[r²SCAN+D3(BJ)] HfMoS3Te (#156), at 4 GPa (remark: without LO-TO splitting): top optical phonon = 449 cm⁻¹
[r²SCAN+rVV10] Cs2Ce2TiS6 (cesium cerium titanium sulfide) (#12): site moments (Ce) = 0.92 μB, site moments (Ti) = 0.13 μB
[r2SCAN meta-GGA] Sr2YPdO6 (strontium yttrium palladium oxide) (#14): states at the Fermi level per eV per atom of its element (Sr 4d) = 0.079, states at the Fermi level per eV per atom of its element (Y 4d) = 0.025, states at the Fermi level per eV per atom of its element (Pd 4d) = 1.49, states at the Fermi level per eV per atom of its element (O 2p) = 0.58
[r2SCAN meta-GGA] Mn6ZnP4 (manganese zinc phosphide) (#187): energy of formation = -0.45 eV per atom
[r2SCAN meta-GGA] Ni2PdSi4 (R-3m): mean Bader basin volume (Ni) = 13.0 Å³, mean Bader basin volume (Pd) = 18.2 Å³, mean Bader basin volume (Si) = 12.7 Å³
[r2SCAN meta-GGA] Sr2Cu(BO3)2 (C2/m): elastic constant (C46) = -9.3 GPa
[r2SCAN meta-GGA] TiP-type HfAs: wavelength (dip in reflectance) = 410 nm, reflectance (dip in reflectance) = 36 %
[PET-MAD-S 1.6 (machine-learned potential)] PdSnF6 (palladium tin fluoride) (#148), (0001)-plane biaxial strain: +1.5%: lowest optical phonon at the zone centre (negative if imaginary) = -67.95 cm⁻¹
[r²SCAN+rVV10] RbY2CuTe4 (Cmcm): nearest neighbours (Cu–Te) = 2.61 Å, nearest neighbours (Y–Te) = 3.03 Å, nearest neighbours (Rb–Te) = 3.47 Å
[HSE06 hybrid DFT] GaGeBr5 (#9): calculated band gap = 3.19 eV
[MS-PBEl] Ga3NAs2 (#156), (10-10)-plane biaxial strain: +1.2%: density of states within about 0.2 eV of the Fermi level = 0.095 states/eV per atom, energy relative to the unstrained cell = 2.415 meV/atom, mean in-plane stress, positive in tension = 1.565 GPa
[r2SCAN meta-GGA] CsZn4(BO3)3 (P2/c), at 300 K: lattice thermal conductivity = 1.8 W/(m K), isotopically pure lattice thermal conductivity = 1.8 W/(m K), lattice thermal conductivity in 100 nm grains = 1.4 W/(m K), lattice thermal diffusivity = 0.82 mm²/s, isochoric heat capacity = 2.14 MJ/(m³ K), heat capacity weighted anharmonic linewidth percent of frequency = 3.1
[GGA-PBEsol] CaAgAsO4 (#82): volume = 17.5 Å³ per atom
[r2SCAN meta-GGA] InGaO3 (indium gallium oxide) (#148), evaluated at temperature T = 600 K: median free path (heat carriers) = 37 nm, median speed (heat carriers) = 3.4 km/s, median lifetime (heat carriers) = 8.5 ps
[r²SCAN, with independent particles] AuGe4 (gold germanide) (#68): film's extinction coefficient k at 193 nm = 2.24, film's refractive index n at 193 nm = 0.89
[r2SCAN meta-GGA] Ni8Ru (I4/mmm): log moment slope with log volume = 1.11, hydrostatic bulk modulus = 217 GPa
[r2SCAN meta-GGA] Sr4MgTi3O12 (strontium magnesium titanium oxide) (#229): unscreened plasma energy of free electrons = 2.04 eV, lowest plasmon = 1.22 eV, width of clear window above plasmon = 2.30 eV, sunlight absorbed by an opaque piece = 77 %, daylight through a 10 nm film = 96 %, mean interband ε2 from 800 to 2500 nm = 1.3
[r2SCAN meta-GGA] gadolinium gallium garnet (Gd3Ga5O12) (#230): electrons per atom (filled shells, Gd 5d) = 1.1, band centre from the valence band top (filled shells, Gd 5d) = -2.33 eV, electrons per atom (filled shells, Gd 4f) = 7.1, band centre from the valence band top (filled shells, Gd 4f) = -1.92 eV, electrons per atom (filled shells, Ga 4s) = 0.5, band centre from the valence band top (filled shells, Ga 4s) = -5.23 eV
[r2SCAN meta-GGA] alpha-NbPd3, (001) slab, terminated by a half-occupied layer of Pd, with NbPd beneath: tensile surface stress averaged over directions = 2.4 N/m
[r2SCAN meta-GGA] TiZnGa intermetallic (#187), (11-20) slab, thickness t = 8.4 Å: density of states within about 0.2 eV of the Fermi level = 0.617 states/eV per atom
[r2SCAN meta-GGA] ZrVSb (zirconium vanadium antimonide) (#139): log moment slope with log volume = 2.89, hydrostatic bulk modulus = 115 GPa
[r2SCAN meta-GGA] Ti2CdC (P63/mmc) (remark: metallic, and in good metals electrons carry most of the heat): electronic thermal conductivity by Wiedemann Franz at 300 K = 45 W/(m K), bulk over shear modulus = 1.76, longitudinal sound speed = 5.97 km/s, transverse sound speed = 3.39 km/s, mean sound speed = 3.77 km/s, Debye temperature = 456 K, minimum lattice thermal conductivity = 1.2 W/(m K)
[r²SCAN + spin-orbit coupling] potassium magnesium chloride (KMgCl3) (#127), hole transport: highest power factor over relaxation time (300 K) = 18 ×10¹⁰ W/(m K² s), highest power factor over relaxation time (600 K) = 35 ×10¹⁰ W/(m K² s), highest power factor over relaxation time (900 K) = 47 ×10¹⁰ W/(m K² s)
[HSE06 hybrid DFT] LiBa2ReN4 (lithium barium rhenium nitride) (#11), molybdenum on the rhenium site (MoRe): transition level above valence band (0/-1) = 0.89 eV, transition level below conduction band (0/-1) = 1.93 eV